Computed values

HgCs2GeCl6 (space group Fm-3m, No. 225)
functional: GGA-PBEsol
volume of the conventional unit cell: 1153 Å³
number of atoms in the cell: 40
volume per atom: 28.84 Å³

Pb2PtLaSi (space group I4mm, No. 107)
functional: PET-OMat-S (machine-learned potential)
volume of the conventional unit cell: 252.1 Å³
number of formula units Z: 2

Os2P2NCl (space group Pc, No. 7)
functional: PET-OMAD-S (machine-learned potential)
volume of the conventional unit cell (Z = 2): 164.9 Å³

ordered Hf0.4Zr0.6N (space group I4/mmm, No. 139)
functional: SevenNet-0 (machine-learned potential)
volume of the conventional unit cell: 241.1 Å³
number of atoms in the cell: 20

CdGeI4 (space group Pm, No. 6)
functional: PBE+D3(BJ)
volume of the conventional unit cell (Z = 3): 636.4 Å³

Nb4TiC4 (space group I4/m, No. 87)
functional: GGA-PBEsol
volume of the conventional unit cell: 215.6 Å³
number of atoms in the cell: 18

Pt2Pd2Zr3As4 (space group Fmm2, No. 42)
functional: PET-MAD-S 1.6 (machine-learned potential)
volume of the conventional unit cell (44 atoms): 885.9 Å³

InKTe2 (space group I-4m2, No. 119)
functional: TPSS
volume of the conventional unit cell: 300.2 Å³
number of formula units Z: 2
volume per atom: 37.53 Å³